Formula & Symmetry & Functional & Remark & E$_{form}$ [eV atom⁻¹] \\
\hline
orthorhombic Ba$_4$CuAuSi$_6$ & Fmm2, orthorhombic & DFT (LDA) & doubtful: it includes the strain energy of another functional's geometry & -0.5 \\